{"formula": "Cs2TiSe3", "sg": "Cmcm", "xc": "PBEsol", "conventional cell volume [Å³]": 808.0, "number of atoms in the cell": 24, "volume per atom [Å³]": 33.66}
{"formula": "Hf1 P2 Sc1", "sg": "I41/amd, no. 141", "xc": "r²SCAN", "conventional cell volume (Z = 4) [Å³]": 290.9}
{"formula": "Fr4Pd2Br5Cl3", "sg": "Pmm2", "xc": "r2SCAN+rVV10", "conventional cell volume (14 atoms) [Å³]": 570.6}
{"formula": "BaSiO3 (barium metasilicate)", "sg": "R-3m, no. 166", "xc": "BLYP", "conventional cell volume (hexagonal axes) [Å³]": 572.8, "number of formula units Z": 9}
{"formula": "As1 Ca1 Cu1", "sg": "P4/nmm, no. 129", "xc": "PBEsol", "conventional cell volume [Å³]": 113.4, "number of formula units Z": 2}
{"formula": "Br6 H1 Os1 Rb1", "sg": "P1, no. 1", "xc": "r2SCAN+rVV10", "conventional cell volume [Å³]": 272.2, "number of atoms in the cell": 9, "volume per atom [Å³]": 30.25}
{"formula": "Au1 Bi1 Rb2", "sg": "Cmcm, no. 63", "xc": "WC", "conventional cell volume (Z = 4) [Å³]": 598.4, "volume per atom [Å³]": 37.40}
{"formula": "Co1 Fe4", "sg": "Fmmm, no. 69", "xc": "PBEsol", "conventional cell volume [Å³]": 218.4, "number of atoms in the cell": 20, "volume per atom [Å³]": 10.92}
{"formula": "Ta4N5", "sg": "I4/m", "xc": "PBEsol", "conventional cell volume [Å³]": 198.1, "number of atoms in the cell": 18}
{"formula": "Au2 In2 Sn1", "sg": "P-3m1, no. 164", "xc": "PBEsol", "conventional cell volume [Å³]": 116.2, "number of atoms in the cell": 5}
{"formula": "Pd3P2S8", "sg": "P-3m1", "xc": "AM05", "conventional cell volume (Z = 1) [Å³]": 331.9}
{"formula": "chalcopyrite BeGeN2", "xc": "PBEsol", "conventional cell volume (16 atoms) [Å³]": 147.0}